At the hybrid DFT (HSE06) level, a pair made of Zn at the Al position and an Al vacancy defect in corundum (alumina) (remark: Zn_Al–v_Al can rearrange into a lower defect) shows a net spin moment (charge -2) of 2 μB and a net spin moment (charge -3) of 1 μB. At the hybrid DFT (HSE06) level, a pair made of S at the O position and a native Ga interstitial in beta-gallium oxide (remark: S_O–Ga_i(+3) may not be converged) shows a net spin moment (charge +3) of 0 μB.